* NaBa3NbO6 (space group R-3c, no. 167), temp. 300 K: r2SCAN single-grain lattice thermal conductivity κ_l (a axis, 100 nm grain) 2.1 W/(m·K), single-grain lattice thermal conductivity κ_l (b axis, 100 nm grain) 2.1 W/(m·K), κ_L along c in a single 100 nm grain 2.4 W/(m·K)
* LiTl2PaSe4 (space group P2/m, no. 10): r2SCAN+rVV10 formation energy -1.13 eV/atom